Calculated properties

According to r²SCAN+rVV10, cubic VN(100) grown on cubic BaSnO3(100) has a shortest nearest-neighbor distance across the interface of 2.10 Å and an interface dipole of 0.179 eV.